Computed values

Compound	Space group	System	Theory	Remark	Result
chalcopyrite zinc tin arsenide	-	-1% biaxial strain in the (001) plane	PET-MAD-S 1.6 (machine-learned potential)	-	frequency of the lowest Γ-point optical mode (negative values denote imaginary frequencies) 71.19 cm-1
tetragonal ordered Ga0.5Al0.5P	#115	-	r2SCAN meta-GGA	-	frequency of the lowest Γ-point optical mode (negative values denote imaginary frequencies) 133.7 cm-1; lattice thermal conductivity (κxx + κyy + κzz)/3 at 300 K 53.09 W/m·K; basal-plane (⊥ c) lattice thermal conductivity at T = 300 K 57.05 W/m·K; c-axis κ_lat at 300 K 45.18 W/m·K; mean phonon thermal conductivity κph at 300 K, excluding phonon-isotope scattering 54.69 W/m·K
cubic perovskite BaFeO3	-	at 1.5 GPa	PET-OMat-S (machine-learned potential)	-	frequency of the lowest Γ-point optical mode (negative values denote imaginary frequencies) 170.8 cm-1
monoclinic Ir3CuAl4	#10	-	MACE-MPA-0 (machine-learned potential)	-	frequency of the lowest Γ-point optical mode (negative values denote imaginary frequencies) 71.62 cm-1
Si5Ge3Sn2	R3m	at 4 GPa	DFT (PBEsol)	-	frequency of the lowest Γ-point optical mode (negative values denote imaginary frequencies) 34.87 cm-1
monoclinic Ca2CdIBr5	#8	-	rVV10	-	frequency of the lowest Γ-point optical mode (negative values denote imaginary frequencies) 30.67 cm-1
Y3Rh2Ag	P4/mmm	+0.75% biaxial strain in the (001) plane	DFT (PBEsol)	-	frequency of the lowest Γ-point optical mode (negative values denote imaginary frequencies) 58.06 cm-1
trigonal LiHgBiF6	#143	+0.5% uniaxial strain along [0001]	DFT (PBEsol)	-	frequency of the lowest Γ-point optical mode (negative values denote imaginary frequencies) 55.67 cm-1; ⟨ε∞⟩ 3.480; directionally averaged long-wavelength refractive index 1.865; ne − no 0.045
tetragonal IrPtCu6	#123	-	DFT (PBEsol)	-	frequency of the lowest Γ-point optical mode (negative values denote imaginary frequencies) 91.41 cm-1; ab-plane electron-phonon resistivity at 300 K 8.389 uOhm cm; phonon-limited electrical resistivity ρc at 300 K 7.763 uOhm cm; λe-ph 0.222; electron mean free path (EMFP) at 300 K 11.81 nm
monoclinic barium metaniobate	#12	-1.6% uniaxial strain along [001]	r2SCAN meta-GGA	-	frequency of the lowest Γ-point optical mode (negative values denote imaginary frequencies) 81.36 cm-1
Nb3Te2	I4/mmm	-2% biaxial strain in the (001) plane	r2SCAN+D3(BJ)	-	frequency of the lowest Γ-point optical mode (negative values denote imaginary frequencies) 55.76 cm-1
cubic Ti3Cu	#223	-	HSE06 hybrid DFT	-	frequency of the lowest Γ-point optical mode (negative values denote imaginary frequencies) 124.5 cm-1
orthorhombic PtNO2F6	#65	at 6 GPa	rVV10	-	frequency of the lowest Γ-point optical mode (negative values denote imaginary frequencies) -57.36 cm-1
tetragonal In2Ga2BAs5	#119	+4.5% uniaxial strain along [110]	DFT (PBEsol)	-	frequency of the lowest Γ-point optical mode (negative values denote imaginary frequencies) 43.29 cm-1
tetragonal AgInCl4	#82	on the lattice of NaInCl4	HSE06 hybrid DFT	doubtful: it relaxed to a cell whose proportions differ from the given one's by over 8%	frequency of the lowest Γ-point optical mode (negative values denote imaginary frequencies) 25.70 cm-1
TiO2	Pna21	on the lattice of GeO2	r2SCAN meta-GGA	-	frequency of the lowest Γ-point optical mode (negative values denote imaginary frequencies) 58.46 cm-1
monoclinic methane	#15	at 4 GPa	r2SCAN+D3(BJ)	-	frequency of the lowest Γ-point optical mode (negative values denote imaginary frequencies) 123.7 cm-1
Al2B3N5	I-4m2	at 8 GPa	DFT (PBEsol)	-	frequency of the lowest Γ-point optical mode (negative values denote imaginary frequencies) 200.7 cm-1; ⟨ε∞⟩ 4.778; directionally averaged long-wavelength refractive index 2.186; ne − no -0.016
rhombohedral RaNiBr6	#166	-	r2SCAN meta-GGA	-	frequency of the lowest Γ-point optical mode (negative values denote imaginary frequencies) -26.58 cm-1
tetragonal Sr2FeO2F2	#139	-3.6% uniaxial strain along [110]	DFT (PBEsol)	doubtful	frequency of the lowest Γ-point optical mode (negative values denote imaginary frequencies) 120.6 cm-1
Cu2PS4	I-42m	+1.2% biaxial strain in the (001) plane	DFT (PBEsol)	-	frequency of the lowest Γ-point optical mode (negative values denote imaginary frequencies) 95.49 cm-1
tetragonal Ga4GeSb2Te	#121	-	DFT (PBEsol)	-	frequency of the lowest Γ-point optical mode (negative values denote imaginary frequencies) 52.13 cm-1
orthorhombic AlInAsBi	#25	-	HSE06 hybrid DFT	-	frequency of the lowest Γ-point optical mode (negative values denote imaginary frequencies) 50.64 cm-1
trigonal HgZn5S3Se3	#156	-	WC	-	frequency of the lowest Γ-point optical mode (negative values denote imaginary frequencies) 22.54 cm-1
tetragonal Hf4NbN4	#87	-	PET-MAD-S 1.6 (machine-learned potential)	-	frequency of the lowest Γ-point optical mode (negative values denote imaginary frequencies) 108.6 cm-1
cubic Ca6ZrSe8	#225	-	PET-MAD-S 1.6 (machine-learned potential)	-	frequency of the lowest Γ-point optical mode (negative values denote imaginary frequencies) 77.93 cm-1
tetragonal sodium tungstate	#121	-	r2SCAN meta-GGA	-	frequency of the lowest Γ-point optical mode (negative values denote imaginary frequencies) 118.3 cm-1
chalcopyrite copper gallium diselenide	-	+1% biaxial strain in the (100) plane	DFT (PBEsol)	-	frequency of the lowest Γ-point optical mode (negative values denote imaginary frequencies) 64.38 cm-1
monoclinic HfMoS4	#6	-	r2SCAN+D3(BJ)	-	frequency of the lowest Γ-point optical mode (negative values denote imaginary frequencies) 99.22 cm-1
VNi5	Cmmm	-	DFT (PBEsol)	-	frequency of the lowest Γ-point optical mode (negative values denote imaginary frequencies) 182.8 cm-1
Ba2Ta2O7	Imma	+3.6% shear strain between [001] and [010]	DFT (PBEsol)	-	frequency of the lowest Γ-point optical mode (negative values denote imaginary frequencies) -55.96 cm-1; ⟨ε∞⟩ 5.003; directionally averaged long-wavelength refractive index 2.237
tetragonal iron diantimonide	#140	-	HSE06 hybrid DFT	-	frequency of the lowest Γ-point optical mode (negative values denote imaginary frequencies) 29.34 cm-1